DFT results

| Formula | Symmetry | Method | Result | observed |
|---|---|---|---|---|
| ZrSe3 | P21/m | r²SCAN | optical dielectric constant 8.57 | - |
| Y2Te3 | C2/m | HSE06 | optical dielectric constant 7.79; n 2.79; double refraction 0.097; below-gap reflectance 0.223; α_el 28.6 Å³ per formula unit | - |
| sodium gallium sulfide Na3GaS3 | P2_1/c, #14 | r²SCAN | optical dielectric constant 3.66; ionic dielectric constant 5.98; n 1.91; double refraction 0.035; below-gap reflectance 0.098; α_el 17.6 Å³ per formula unit | - |
| δ-aluminum hydroxide | - | HSE06 | optical dielectric constant 2.66; n 1.63; double refraction 0.022; below-gap reflectance 0.058; α_el 3.99 Å³ per formula unit | Al(OH)3 (gibbsite, P21/c): refractive index 1.58 (at 589 nm), size of the birefringence 0.02 (at 589 nm) |
| Rb2Ca2Si3O9 | Pc, #7 | r²SCAN | optical dielectric constant 2.49; ionic dielectric constant 4.22; n 1.58; double refraction 0.011; below-gap reflectance 0.050; α_el 20.5 Å³ per formula unit | - |
| TlEr2W2O8(AsO4) | C2/c, #15 | PBE0 | optical dielectric constant 2.78; minimum optical phonon frequency at q = 0 10 cm^-1; maximum zone-center phonon frequency with LO-TO splitting 1024 cm^-1 | - |
| δ1-lithium zinc phosphate | - | r²SCAN | optical dielectric constant 2.59; ionic dielectric constant 2.93; n 1.61; double refraction 0.011; below-gap reflectance 0.054; α_el 6.82 Å³ per formula unit | - |
| erbium tungsten oxide Er2W3O12 | Ia-3d, #230 | PBE0 | optical dielectric constant 2.68; minimum optical phonon frequency at q = 0 22 cm^-1; maximum zone-center phonon frequency with LO-TO splitting 1023 cm^-1 | - |
| Ruddlesden–Popper SrDy2Al2O7 | - | r²SCAN | optical dielectric constant 3.83; ionic dielectric constant 19.1; n 1.96; double refraction 0.007; below-gap reflectance 0.105; α_el 15.4 Å³ per formula unit | - |
| SrB2S4 | R-3, #148 | HSE06 | optical dielectric constant 4.08; n 2.02; double refraction 0.393; below-gap reflectance 0.114; α_el 19.1 Å³ per formula unit | - |
| Sr2CuO2(CO3) | I4/m, #87 | HSE06 | optical dielectric constant 3.50; n 1.87; double refraction 0.128; below-gap reflectance 0.092; α_el 12.4 Å³ per formula unit | - |
| Na3Sn2ClF6 | R-3c, #167 | r²SCAN | optical dielectric constant 2.86; ionic dielectric constant 8.06; n 1.69; double refraction 0.186; below-gap reflectance 0.066; α_el 18.6 Å³ per formula unit | - |
| Ca2IrO4 | Pbca | HSE06 | optical dielectric constant 6.71; n 2.59; double refraction 0.736; below-gap reflectance 0.196; α_el 13.8 Å³ per formula unit | - |
| 3R beta-CuSCN | R3m | HSE06 | optical dielectric constant 4.02; n 2.01; double refraction 0.463; below-gap reflectance 0.112; α_el 8.13 Å³ per formula unit | - |
| BaLaBiNiO6 | P1, #1 | HSE06 | optical dielectric constant 4.98; n 2.23; double refraction 0.060; below-gap reflectance 0.145; α_el 18.8 Å³ per formula unit | - |
| CoGa2O4 (cobalt gallate) | Imma, #74 | HSE06+D3 | optical dielectric constant 3.87 | - |